DFT results

compound & symmetry & case & functional & remark & result & measured \\
\hline
double perovskite Ca$_{2}$MgWO$_{6}$ & - & V$_\text{W}$ defect & HSE06 hybrid DFT & further charges may be stable & transition level above valence band (+4/+3) 0.85 eV; transition level below conduction band (+4/+3) 3.99 eV; transition level above valence band (+3/+2) 0.97 eV; transition level below conduction band (+3/+2) 3.88 eV; transition level above valence band (+2/0) 2.33 eV; transition level below conduction band (+2/0) 2.52 eV & - \\
R-3 ZnSnF6(01-12) on P63/mmc MoSe2(0001) & - & - & r2SCAN+rVV10 & - & work of separation 0.195 J/m²; shortest distance across 2.95 Å; interface dipole 0.398 eV & - \\
La$_{2}$OSeCl$_{2}$ & No. 26 & - & r2SCAN meta-GGA & - & energy of formation -2.95 eV per atom & - \\
Sr3Ge2N2 & P21/m & - & r2SCAN + SOC & The undoped crystal's own electrons and holes change the coefficient by 10 μV/K or more up to 10²¹ per cm³ at 300 K, up to 10²¹ at 600 K and up to 10²¹ at 900 K, and the second set's often at heavier doping and lower temperature too. Those values, of which some even have their sign reversed, hang on the overlap, and on giving electrons and holes the same relaxation time. r2SCAN can close a real gap. HSE06 gives these bands no gap & undoped Seebeck coefficient (best conducting, 300 K) -3 μV/K; undoped Seebeck coefficient (best conducting, 600 K) -7 μV/K; undoped Seebeck coefficient (best conducting, 900 K) -12 μV/K; undoped Seebeck coefficient (second, 300 K) 3 μV/K; undoped Seebeck coefficient (second, 600 K) 5 μV/K; undoped Seebeck coefficient (second, 900 K) 6 μV/K & - \\
InSnTe & No. 166 & at T = 300 K & r2SCAN+rVV10 & - & lattice thermal conductivity within one 100 nm grain (a) 3.2 W/(m K); lattice thermal conductivity within one 100 nm grain (b) 3.2 W/(m K); lattice thermal conductivity within one 100 nm grain (c) 0.53 W/(m K) & - \\
SrAgPuCl$_{6}$ & No. 163 & - & r2SCAN+U & - & band centre from the valence band top (filled shells, Cl 3p) -2.81 eV & - \\
La2Au2Zn3 & C2/m & - & r2SCAN meta-GGA & - & states at the Fermi level per eV per atom of its element (La 5d) 0.95; states at the Fermi level per eV per atom of its element (La 4f) 0.11; states at the Fermi level per eV per atom of its element (Au 5d) 0.063; states at the Fermi level per eV per atom of its element (Zn 3d) 0.006 & - \\
C32H30Ag2N4O8 & P-1 & - & r2SCAN+rVV10 & - & mean electron mass 1.80 electron masses & - \\
NiCo$_{3}$O$_{8}$ & No. 36 & - & HSE06 hybrid DFT & - & computed band gap 1.89 eV & - \\
HfZr$_{3}$Co$_{2}$ & No. 42 & - & r2SCAN meta-GGA & - & bulk modulus 114 GPa & - \\
HfTa$_{2}$N & No. 129 & - & r2SCAN meta-GGA & - & strain at the best match to diamond(001) that keeps its symmetry 8.2 %; smallest cell that fits diamond(001) within 2% 108 Å²; strain at the best simple match to diamond(001) that keeps its symmetry 8.2 %; strain at the best simple match to diamond(001) 8.2 % & - \\
ScS$_{2}$ & No. 12 & keeping the LuS$_{2}$ lattice & r2SCAN meta-GGA & - & mean distance to the nearest neighbour 2.442 Å; mean distance from the Sc site to its 7 nearest neighbours 2.741 Å & - \\
PdAuIn & No. 107 & - & DFT-LDA & doubtful: it includes the strain energy of another functional's geometry & energy of formation -0.32 eV per atom & - \\
Zr2Cu3AuAl2 & P3m1 & - & r2SCAN meta-GGA & - & unscreened plasma energy of free electrons 3.34 eV; least unscreened plasma energy over polarisations 3.07 eV; lowest plasmon 14.41 eV; sunlight absorbed by an opaque piece 50 %; daylight through a 10 nm film 21 %; width of hyperbolic range 0.00 eV & - \\
C$_{4}$H$_{14}$F$_{2}$N$_{2}$O$_{10}$P$_{2}$U$_{2}$ (10$\bar{2}$) & No. 2 & terminated by OF over 2 H & r2SCAN+rVV10 & - & outer atoms move out from slab middle (O) -0.72 Å; outer atoms move out from slab middle (F) 0.35 Å & - \\
FeGaO$_{3}$ & No. 194 & - & r2SCAN meta-GGA & not the ground state & computed band gap 1.28 eV & FeGaO3 (Pna21): band gap = 2.3 eV (approximate value) \\